{"compound": "zinc phosphate", "space_group": "P21/c", "method": "DFT-r2SCAN", "net moment per formula unit [μB]": 0.00}
{"compound": "intermetallic LiCo3Al4", "space_group": "Im-3m", "method": "DFT-r2SCAN", "remark": "the magnetic order is undecided", "net moment [μB/formula unit]": 0.00}
{"compound": "In2SiTe5", "space_group": "C2", "method": "r²SCAN+rVV10", "total spin moment per formula unit [μB]": 0.00}
{"compound": "Gd7YO12 (gadolinium yttrium oxide)", "space_group": "I212121", "method": "DFT-r2SCAN", "net moment per formula unit [μB]": 7.0}